DFT results

At the HSE06 level, cubic PdHgRb2F6 (Fm-3m, No. 225) shows a cell volume (40 atoms) of 704.8 Å³ and a volume per atom of 17.62 Å³.
At the mBEEF level, InAlGa2P3As (Pm) shows a cell volume of 178.4 Å³ and a number of formula units Z of 1.
According to r2SCAN, orthorhombic GaZnAg4 (Pnma, No. 62) has a cell volume of 394.1 Å³, a number of formula units Z of 4 and a volume per atom of 16.42 Å³.
At the r2SCAN level, half-Heusler NiMgSb shows a cell volume (Z = 4) of 219.6 Å³.
At the r²SCAN+rVV10 level, moschelite (mercurous iodide) shows a cell volume (8 atoms) of 281.1 Å³.
At the PET-MAD-S 1.6 (machine-learned potential) level, tetragonal WGeSi (I4mm, No. 107) shows a cell volume (6 atoms) of 85.05 Å³ and a volume per atom of 14.18 Å³.
At the r2SCAN level, tetragonal Pd6NiMn (P4/mmm, No. 123) shows a cell volume (8 atoms) of 115.5 Å³.
At the PBEsol level, Ta2WSi6 (C222) shows a cell volume of 251.7 Å³ and a number of atoms in the cell of 18.
According to LDA, Al2S2BrI (Pmm2) has a cell volume (6 atoms) of 139.5 Å³.
According to r2SCAN, orthorhombic TiCeN2 (Pnma, No. 62) has a cell volume of 202.7 Å³, a number of atoms in the cell of 16 and a volume per atom of 12.67 Å³.
At the r2SCAN level, tetragonal AcBa2TlF8 (I-4m2, No. 119) shows a cell volume of 472.3 Å³ and a number of formula units Z of 2.
At the PET-OMat-S (machine-learned potential) level, Au2CuPbTe4 (I-42m) shows a cell volume (Z = 2) of 512.2 Å³.